Calculated properties

Crystal; Symmetry; System; Theory; Remark; Result
Sc2Rh3In; #123; -; DFT-r2SCAN; -; "distance to the convex hull 59 meV/atom; cohesive energy (E_coh) 5.38 eV per atom; electronic density of states at the Fermi level N(E_F) 0.30 per eV per atom; bare Sommerfeld coefficient 4.26 mJ/(mol K²); ρ 8.63 g/cc"
Y3CoZn2; #62; -; DFT-r2SCAN; -; "distance to the convex hull 29 meV/atom; cohesive energy (E_coh) 3.61 eV per atom; electronic density of states at the Fermi level N(E_F) 0.57 per eV per atom; bare Sommerfeld coefficient 8.10 mJ/(mol K²); ρ 5.76 g/cc"
SrNi4Zn8; I4/mmm; -; DFT-r2SCAN; -; "distance to the convex hull 39 meV/atom; cohesive energy (E_coh) 2.69 eV per atom; electronic density of states at the Fermi level N(E_F) 0.46 per eV per atom; bare Sommerfeld coefficient 14.3 mJ/(mol K²); ρ 7.58 g/cc"
Co3NiSi8; #221; -; DFT-r2SCAN; -; "average atomic volume at 300 K 12.70 Å³/atom; crystal density (300 K) 5.01 g/cc; static bulk modulus B_0 193 GPa; bulk modulus (0 K) 189 GPa; bulk modulus (300 K) 186 GPa; heat capacity C_p at 300 K 257 J/(mol K)"
tetragonal tantalum (Ta); #136; -; DFT-r2SCAN; -; "gravimetric heat capacity (T = 300 K) 0.137 kJ/(kg K); C_el 0.5 J/(mol K)"
Sc4ZrIn3; #139; -; DFT-r2SCAN; -; "distance to the convex hull 62 meV/atom; cohesive energy (E_coh) 4.04 eV per atom; electronic density of states at the Fermi level N(E_F) 0.84 per eV per atom; bare Sommerfeld coefficient 15.84 mJ/(mol K²); ρ 5.67 g/cc"
LaFe2Si; R-3m; (11-20) surface, 6.1 Å film; PBEsol+DMFT; -; γ 91.16 mJ/(mol K²)
Zr3NiPt2Zn2Al; #38; -; DFT-r2SCAN; -; "distance to the convex hull 4 meV/atom; cohesive energy (E_coh) 5.23 eV per atom; electronic density of states at the Fermi level N(E_F) 0.58 per eV per atom; bare Sommerfeld coefficient 12.24 mJ/(mol K²); ρ 9.63 g/cc; energy of formation including the spin-orbit interaction -0.832 eV per atom"
ordered Mg0.25Hg0.5Cd0.25Te; #121; -; r2SCAN+rVV10; -; "heat capacity C_v at 50 K 26.8 J/(mol K); heat capacity C_v at 100 K 39.6 J/(mol K); heat capacity C_v at 200 K 46.6 J/(mol K); heat capacity C_v at 298 K 48.4 J/(mol K); heat capacity C_v at 600 K 49.4 J/(mol K); heat capacity C_v at 1000 K 49.8 J/(mol K)"
NiCo6Pt; #187; -; PBEsol+DMFT; -; γ 138.32 mJ/(mol K²)
Sr2Mn3Sb2O2; I4/mmm; -; DFT-r2SCAN; -; "heat capacity C_v at 50 K 66.6 J/(mol K); heat capacity C_v at 100 K 139.5 J/(mol K); heat capacity C_v at 200 K 193.5 J/(mol K); heat capacity C_v at 298 K 208.8 J/(mol K); heat capacity C_v at 600 K 220.5 J/(mol K); heat capacity C_v at 1000 K 223.2 J/(mol K)"
La2Pd4AgGa3; #115; -; DFT-r2SCAN; -; "distance to the convex hull 32 meV/atom; cohesive energy (E_coh) 4.33 eV per atom; electronic density of states at the Fermi level N(E_F) 0.56 per eV per atom; bare Sommerfeld coefficient 13.1 mJ/(mol K²); ρ 8.51 g/cc"
VPd14Al; P4/mmm; -; DFT-r2SCAN; -; "distance to the convex hull 27 meV/atom; cohesive energy (E_coh) 4.35 eV per atom; electronic density of states at the Fermi level N(E_F) 1.08 per eV per atom; bare Sommerfeld coefficient 40.6 mJ/(mol K²); ρ 11.07 g/cc"
amorphous hafnium zirconium lanthanum oxide (Zr/(Hf+Zr+La) = 0.1, La/(Hf+Zr+La) = 0.08); -; -; r2SCAN+rVV10; a learned potential made the glass; "vibrational entropy S_vib at 300 K 2.47 k_B per atom; zero-point vibrational energy 66.4 meV/atom"
Pd2AlSn3; Pn-3m; -; DFT-r2SCAN; -; "linear CTE α_avg (300 K) 14.13 10⁻⁶/K; heat-capacity-weighted average of the mode Grüneisen parameters at 300 K 2.162; Cp (300 K) 149.76 J/(mol K); third-law entropy at 298.15 K 236.40 J/(mol K)"
YAsS; #62; -; DFT-r2SCAN; -; "heat capacity C_v at 50 K 17.1 J/(mol K); heat capacity C_v at 100 K 44.1 J/(mol K); heat capacity C_v at 200 K 64.2 J/(mol K); heat capacity C_v at 298 K 69.9 J/(mol K); heat capacity C_v at 600 K 73.5 J/(mol K); heat capacity C_v at 1000 K 74.4 J/(mol K)"
CaNi2Zn9; #141; -; DFT-r2SCAN; -; "distance to the convex hull 21 meV/atom; cohesive energy (E_coh) 2.30 eV per atom; electronic density of states at the Fermi level N(E_F) 0.57 per eV per atom; bare Sommerfeld coefficient 16.1 mJ/(mol K²); ρ 7.00 g/cc"
SrAlRuO6; #149; -; DFT-r2SCAN; -; "vibrational contribution to the entropy at 50 K 15.3 J/(mol K); vibrational contribution to the entropy at 100 K 48.6 J/(mol K); vibrational contribution to the entropy at 200 K 115.2 J/(mol K); vibrational contribution to the entropy at 298 K 174.6 J/(mol K); vibrational contribution to the entropy at 600 K 306.9 J/(mol K); vibrational contribution to the entropy at 1000 K 414.9 J/(mol K)"
Cs2TeCl; #63; -; r2SCAN+rVV10; -; "distance to the convex hull 146 meV/atom; cohesive energy (E_coh) 2.92 eV per atom; electronic density of states at the Fermi level N(E_F) 0.12 per eV per atom; bare Sommerfeld coefficient 1.12 mJ/(mol K²); ρ 3.70 g/cc; energy of formation including the spin-orbit interaction -1.575 eV per atom"
co-substituted Ni13In9 (Fe on 4/13 Ni sites, Zn on 4/9 In sites); -; -; DFT-r2SCAN; it fails the test of stability; "relative volume change upon formation from the pure elements -8.42 %; Δ_fH -0.0543 eV/atom; signed distance to the convex hull of competing phases (negative if stable) 0.13 eV/atom"
Fe7Ni5; #65; -; DFT-r2SCAN; -; "distance to the convex hull 55 meV/atom; cohesive energy (E_coh) 4.70 eV per atom; electronic density of states at the Fermi level N(E_F) 0.69 per eV per atom; bare Sommerfeld coefficient 19.6 mJ/(mol K²); ρ 8.29 g/cc"
VAu; #123; uniaxial strain ∥ [001]: -3%; PBEsol+DMFT; -; γ 17.626 mJ/(mol K²)
Ca2LaZn2; #127; -; DFT-r2SCAN; -; "distance to the convex hull 60 meV/atom; cohesive energy (E_coh) 2.41 eV per atom; electronic density of states at the Fermi level N(E_F) 0.68 per eV per atom; bare Sommerfeld coefficient 8.00 mJ/(mol K²); ρ 4.04 g/cc"
LaMn2B2; #139; -; DFT-r2SCAN; -; "distance to the convex hull 96 meV/atom; cohesive energy (E_coh) 4.83 eV per atom; electronic density of states at the Fermi level N(E_F) 0.42 per eV per atom; bare Sommerfeld coefficient 4.95 mJ/(mol K²); ρ 6.17 g/cc"